{"compound": "double perovskite Sr2NiMoO6", "space_group": "I4/m, tetragonal", "method": "r2SCAN+U", "elastic stiffness C11 [GPa]": 240, "elastic stiffness C12 [GPa]": 85.0, "elastic stiffness C13 [GPa]": 123, "elastic stiffness C33 [GPa]": 236, "elastic stiffness C44 [GPa]": 51.4, "elastic stiffness C66 [GPa]": 78.3}
{"compound": "Ca2IrSi2", "space_group": "C2/m, monoclinic", "method": "r2SCAN", "elastic stiffness C11 [GPa]": 95.6, "elastic stiffness C12 [GPa]": 48.2, "elastic stiffness C13 [GPa]": 34.5, "elastic stiffness C22 [GPa]": 165, "elastic stiffness C23 [GPa]": 40.9, "elastic stiffness C33 [GPa]": 179}
{"compound": "Mg2Cr2O7", "space_group": "C2/m", "method": "r2SCAN+U", "elastic stiffness C44 [GPa]": 67.8, "elastic stiffness C55 [GPa]": 64.9, "elastic stiffness C66 [GPa]": 51.8, "elastic stiffness C15 [GPa]": -2.6, "elastic stiffness C25 [GPa]": 13.9, "elastic stiffness C35 [GPa]": -3.3}
{"compound": "SrAuSi", "space_group": "P-6m2, hexagonal", "method": "r2SCAN", "elastic stiffness C11 [GPa]": 133, "elastic stiffness C12 [GPa]": 61.9, "elastic stiffness C13 [GPa]": 44.7, "elastic stiffness C33 [GPa]": 75.8, "elastic stiffness C44 [GPa]": 30.7}
{"compound": "Ta6W", "space_group": "R-3, rhombohedral", "method": "r2SCAN", "elastic stiffness C11 [GPa]": 322, "elastic stiffness C12 [GPa]": 170, "elastic stiffness C13 [GPa]": 162, "elastic stiffness C33 [GPa]": 314, "elastic stiffness C44 [GPa]": 71.5, "elastic stiffness C14 [GPa]": 3.9}
{"compound": "CH3KN2O", "space_group": "Pbca, orthorhombic", "method": "r2SCAN+rVV10", "elastic stiffness C44 [GPa]": 13.8, "elastic stiffness C55 [GPa]": 17.6, "elastic stiffness C66 [GPa]": 14.0}
{"compound": "ScNiC2", "space_group": "Amm2, orthorhombic", "method": "r2SCAN", "elastic stiffness C11 [GPa]": 232, "elastic stiffness C12 [GPa]": 51.7, "elastic stiffness C13 [GPa]": 77.9, "elastic stiffness C22 [GPa]": 469, "elastic stiffness C23 [GPa]": 215, "elastic stiffness C33 [GPa]": 395}
{"compound": "Ba2Au2In3", "space_group": "C2/m, monoclinic", "method": "r2SCAN", "elastic stiffness C46 [GPa]": -0.3}